DFT results

Sc₂Hf₂O₅Se₂ in I4/mmm
functional: MACE-MPA-0 (machine-learned potential)
remark: without LO-TO splitting
highest phonon wavenumber at q = 0 (without LO–TO splitting): 846 cm⁻¹

Y₃SbS₂ in Immm
functional: HSE06
remark: without LO-TO splitting
highest phonon wavenumber at q = 0 (without LO–TO splitting): 272 cm⁻¹

TiWV2Ge2 in P4mm
functional: PET-MAD-S 1.6 (machine-learned potential)
remark: without LO-TO splitting
highest phonon wavenumber at q = 0 (without LO–TO splitting): 330 cm⁻¹

Ti₂HfN₃ in Immm
functional: HSE06
remark: without LO-TO splitting
highest phonon wavenumber at q = 0 (without LO–TO splitting): 597 cm⁻¹

Ga2NP in P3m1
functional: SOGGA11
remark: without LO-TO splitting
highest phonon wavenumber at q = 0 (without LO–TO splitting): 615 cm⁻¹

Ag₂AlBSe₄ in I-4
functional: r²SCAN
remark: without LO-TO splitting
highest phonon wavenumber at q = 0 (without LO–TO splitting): 538 cm⁻¹

CSbO3 in R-3m, on the lattice of CBiO3
functional: r²SCAN+D3(BJ)
remark: without LO-TO splitting
highest phonon wavenumber at q = 0 (without LO–TO splitting): 1480 cm⁻¹

Lu₃H₃I₂ClBr₃ in Cm
functional: r²SCAN+D3(BJ)
remark: without LO-TO splitting
highest phonon wavenumber at q = 0 (without LO–TO splitting): 1169 cm⁻¹